- Na2LiAsS4 (No. 121): hybrid DFT (HSE06) computed direct gap Eg^dir 2.72 eV, computed Eg^SOC 2.70 eV
- Al2O3 (alumina) (No. 15): hybrid DFT (HSE06) computed direct gap Eg^dir 6.54 eV, computed Eg^SOC 6.54 eV; vs lab value: Al2O3 (phase not stated): band gap = 8.8 eV (direct); Al2O3 (α (sapphire), R-3c): band gap = 8.8 eV
- WAlCN (No. 186): DFT (r2SCAN) computed direct gap Eg^dir 1.40 eV
- WBr3Cl (P-1): r2SCAN+U+rVV10 computed direct gap Eg^dir 0.86 eV, computed Eg^SOC 0.82 eV
- CsLiB2Br8 (No. 148): hybrid DFT (HSE06) computed direct gap Eg^dir 6.03 eV, computed Eg^SOC 5.86 eV, computed minimum vertical band gap in the presence of SOC 5.97 eV
- Cu2GaBS4 (No. 82): hybrid DFT (HSE06) computed direct gap Eg^dir 3.05 eV, computed Eg^SOC 3.05 eV
- CuInZrSe3 (No. 63): hybrid DFT (HSE06) computed direct gap Eg^dir 0.79 eV, computed Eg^SOC 0.78 eV
- NaRuCl6 (No. 166): hybrid DFT (HSE06) computed direct gap Eg^dir 1.94 eV
- PaO2Cl (No. 63): r2SCAN+rVV10 computed direct gap Eg^dir 3.04 eV, computed Eg^SOC 2.49 eV
- NaPtI4 (No. 12): hybrid DFT (HSE06) computed direct gap Eg^dir 0.85 eV
- Ba2Y2Zn8O13 (No. 8): hybrid DFT (HSE06) computed direct gap Eg^dir 3.21 eV, computed Eg^SOC 3.21 eV
- Ba4Ge3O10 (No. 5): DFT (r2SCAN) computed direct gap Eg^dir 4.29 eV